Ba2Al2Se5 (space group C2/c) by r2SCAN+rVV10 => calculated E_g (direct) 3.18 eV
monoclinic Rb2MgThSe4 (space group P2/m, monoclinic) by r2SCAN+rVV10 => calculated E_g (direct) 2.24 eV, calculated band gap including spin-orbit coupling 2.18 eV
apatite-type Ba2La3Si3O12F by DFT-HSE06 => calculated E_g (direct) 6.68 eV, calculated band gap including spin-orbit coupling 6.67 eV
orthorhombic Rb5SbO4Br2 (space group Amm2, orthorhombic) by r2SCAN+rVV10 => calculated E_g (direct) 3.15 eV, calculated band gap including spin-orbit coupling 3.02 eV
monoclinic Cs3LaPm2S6 (space group C2/m, monoclinic) by r2SCAN+rVV10 (remark: 4f levels left out) => calculated E_g (direct) 2.72 eV
BaCmF5 (space group C2/c) by DFT-HSE06 => calculated E_g (direct) 7.24 eV, calculated band gap including spin-orbit coupling 6.37 eV
rhombohedral SrCa2V2O8 (space group R-3m, rhombohedral) by DFT-HSE06 => calculated E_g (direct) 5.32 eV, calculated band gap including spin-orbit coupling 5.07 eV
monoclinic Ac3AuO6 (space group P2/m, monoclinic) by DFT-HSE06 => calculated E_g (direct) 3.35 eV, calculated band gap including spin-orbit coupling 3.28 eV, calculated SOC-corrected minimum direct gap 3.30 eV
BaCaAg2Sb2 (space group P-3m1) by r2SCAN+rVV10 => calculated E_g (direct) 0.64 eV, calculated band gap including spin-orbit coupling 0.00 eV
monoclinic Tl2BaCeSe4 (space group P2/m, monoclinic) by DFT-HSE06 => calculated E_g (direct) 1.00 eV, calculated band gap including spin-orbit coupling 0.59 eV, calculated SOC-corrected minimum direct gap 0.90 eV
C14H18Br2I2N2 (space group P-1) by DFT-HSE06 => calculated E_g (direct) 3.52 eV, calculated band gap including spin-orbit coupling 3.33 eV, calculated SOC-corrected minimum direct gap 3.34 eV
orthorhombic ordered Cs0.25Na0.5Li0.25F (space group Cmcm, orthorhombic) by DFT-r2SCAN => calculated E_g (direct) 7.00 eV
Rb2HgU3S8 (space group Cm) by DFT-HSE06 => calculated E_g (direct) 0.17 eV
trigonal BFN (Ba2FeNbO6) (space group P-3m1, trigonal) by DFT-HSE06 => calculated E_g (direct) 3.07 eV
hexagonal K2ThCl6 (space group P-62m, hexagonal) by DFT-HSE06 => calculated E_g (direct) 5.33 eV
PmCu3S3 (space group R-3) by DFT-HSE06 (remark: 4f levels left out) => calculated E_g (direct) 2.32 eV